Computed values

## orthorhombic Nb$_2$LiO$_5$ [Cmcm]
r²SCAN results
unit-cell volume (32 atoms): 400.6 Å³
volume per atom: 12.52 Å³

## Mg2Sn2As3P [C2]
r2SCAN+rVV10 results
unit-cell volume: 426.9 Å³
number of formula units Z: 2

## bixbyite indium sesquioxide
r2SCANh results
unit-cell volume: 1038 Å³
number of atoms in the cell: 80

## orthorhombic ordered Ta$_{0.25}$Nb$_{0.75}$P [Pmm2]
GGA-PBE results
unit-cell volume (8 atoms): 127.8 Å³

## cubic ZnPt$_7$ [Fm$\bar{3}$m]
PET-OMat-S (machine-learned potential) results
unit-cell volume: 492.5 Å³
number of formula units Z: 4

## orthorhombic Pd$_3$Rb$_2$S$_4$ [Fmmm]
CHGNet 0.3.0 (machine-learned potential) results
unit-cell volume (Z = 4): 941.9 Å³
volume per atom: 26.16 Å³

## ZnAl2SiAs4 [I-4]
r2SCAN+rVV10 results
unit-cell volume (16 atoms): 351.0 Å³
volume per atom: 21.94 Å³

## rhombohedral Zn$_2$Th$_2$Te [R$\bar{3}$m]
r²SCAN results
unit-cell volume (hexagonal axes, Z = 3): 390.6 Å³

## orthorhombic Nb$_{11}$Ti [Immm]
MACE-MPA-0 (machine-learned potential) results
unit-cell volume (Z = 2): 435.9 Å³
volume per atom: 18.16 Å³

## TlCoBr4 [P-1]
r2SCAN+U+rVV10 results
unit-cell volume: 390.4 Å³
number of formula units Z: 2

## InGaAl2N4 [P-42m]
rVV10 results
unit-cell volume: 98.50 Å³
number of formula units Z: 1

## monoclinic AgY$_4$Se$_2$S [P2/m]
r²SCAN results
unit-cell volume (8 atoms): 191.0 Å³

## orthorhombic Mo$_3$ZrN$_6$ [Pmn2$_1$]
r²SCAN results
unit-cell volume (Z = 2): 215.8 Å³
volume per atom: 10.79 Å³

## tetragonal Bi$_3$Pd$_{12}$Sb [P4/mmm]
r²SCAN results
unit-cell volume: 272.5 Å³
number of formula units Z: 1

## RbZnTiOF5 [Imma]
HSE results
unit-cell volume: 551.5 Å³
number of atoms in the cell: 36
volume per atom: 15.32 Å³

## trigonal NiGe$_3$ [P$\bar{3}$m1]
r²SCAN results
unit-cell volume: 1381 Å³
number of formula units Z: 20
volume per atom: 17.26 Å³

## tetragonal InZn$_4$Sc$_5$ [P4/mmm]
r²SCAN results
unit-cell volume (Z = 1): 192.2 Å³

## rhombohedral V$_3$ScO$_6$ [R3]
SOGGA results
unit-cell volume (hexagonal axes, 30 atoms): 305.2 Å³

## HgICl [Cm]
rev-vdW-DF2 results
unit-cell volume (6 atoms): 208.6 Å³
volume per atom: 34.76 Å³

## orthorhombic Gd$_3$Si$_7$ [Cmmm]
r²SCAN results
unit-cell volume: 386.9 Å³
number of formula units Z: 2

## monoclinic TlB$_2$F$_7$ [C2]
r2SCAN0 results
unit-cell volume (20 atoms): 293.6 Å³

## NiVO4 [Cmcm]
PBE+U results
unit-cell volume: 291.6 Å³
number of atoms in the cell: 24

## rhombohedral In$_5$As$_2$Sb$_3$ [R3m]
MACE-MPA-0 (machine-learned potential) results
unit-cell volume (hexagonal axes): 1007 Å³
number of formula units Z: 3

## monoclinic SnAl$_2$O$_5$ [P2/m]
r2SCAN+rVV10 results
unit-cell volume: 347.5 Å³
number of formula units Z: 4
volume per atom: 10.86 Å³

## rhombohedral TlAcPo$_2$ [R$\bar{3}$m]
r2SCAN+rVV10 results
unit-cell volume (hexagonal axes): 500.3 Å³
number of formula units Z: 3

## rutile FeF2 [P42/mnm]
r²SCAN results
unit-cell volume (6 atoms): 72.06 Å³
volume per atom: 12.01 Å³

## Hf2ZrGeO8 [I-4]
AM05 results
unit-cell volume: 256.8 Å³
number of formula units Z: 2

## MoV2TaC4 [R3m]
r2SCAN+SOC results
unit-cell volume (hexagonal axes): 236.7 Å³
number of formula units Z: 3

## orthorhombic Mo$_2$WNbS$_8$ [Pmm2]
PBE+D3(BJ) results
unit-cell volume: 210.5 Å³
number of atoms in the cell: 12

## C-type lanthanum(III) oxide
HSE results
unit-cell volume: 1461 Å³
number of formula units Z: 16

## trigonal NaP$_2$N$_3$H$_2$ [P31m]
HSE results
unit-cell volume: 109.0 Å³
number of formula units Z: 1

## rhombohedral CrRbF$_6$ [R$\bar{3}$]
r2SCAN+U results
unit-cell volume (hexagonal axes, Z = 3): 358.6 Å³
volume per atom: 14.94 Å³